{"compound": "C7H5AgN4", "space_group": "P21/c", "method": "r2SCAN+rVV10", "distance to the next valence band [eV]": 0.00}
{"compound": "wurtzite AlP", "method": "DFT-r2SCAN", "distance to the next valence band [eV]": 0.00}
{"compound": "Cs4Re6Se13", "space_group": "C2/c", "method": "r2SCAN+rVV10", "distance to the next valence band [eV]": 0.13}
{"compound": "RbTbS2", "space_group": "R-3m", "method": "r2SCAN+rVV10", "distance to the next valence band [eV]": 0.00}
{"compound": "Cd₄SSeTe₂", "space_group": "#121", "method": "r2SCAN+rVV10", "distance to the next valence band [eV]": 0.00}
{"compound": "BaBiFMg", "space_group": "#129", "method": "r2SCAN+rVV10", "distance to the next valence band [eV]": 0.00}
{"compound": "Na₂PaTe₄Tl", "space_group": "#10", "method": "r2SCAN+rVV10", "distance to the next valence band [eV]": 0.67}
{"compound": "CrO₄Zn", "space_group": "#14", "method": "DFT-r2SCAN", "distance to the next valence band [eV]": 0.00}